Computed values

Ba2GaMoO6 (No. 139) / r2SCAN+U / mean spins with what they induce (Mo) 1 μB
MgInGaSnN4 (No. 7) / r2SCANh / formation energy -0.4 eV per atom
Zr4Au (I4/mmm) / MACE-MPA-0 (machine-learned potential) / lowest optical phonon at the zone centre (negative if imaginary) 68.45 cm⁻¹
CsCuBrF2 (No. 63) / r2SCAN meta-GGA / electron mass (along a) 1.5 m_e / electron mass (along c) 4.2 m_e
C17H17O5P (No. 4) / r2SCAN+rVV10 / nearest neighbours (H–O) 0.97 Å / nearest neighbours (C–H) 1.08 Å / nearest neighbours (C–O) 1.22 Å / nearest neighbours (C–C) 1.37 Å / nearest neighbours (P–O) 1.48 Å
Mg2ZnSeS2 (Cmc21), S vacancy / r2SCAN with HSE06 band edges / unpaired electrons (charge +2) 0.00 / unpaired electrons (charge 0) 0.00 / unpaired electrons (charge -1) 1
Gd2Ge2O7 (No. 2) / r2SCAN meta-GGA / elastic constant (C44) 24.2 GPa / elastic constant (C55) 45.7 GPa / elastic constant (C66) 38.7 GPa / elastic constant (C14) -7.8 GPa / elastic constant (C15) 12.6 GPa / elastic constant (C16) 10.8 GPa
Mg4CdSe5 (No. 160) / r2SCAN+rVV10 / density 3.79 g/cm³ / energy above competing phases 21 meV/atom / cohesive energy 3.51 eV/atom